Simulation summary

Q: What does r²SCAN with HSE06's shift give for amorphous InZnOx (In:Zn = 63:37) (remark: a learned potential made the glass)?
A: The refractive index at 633 nm is 2.157.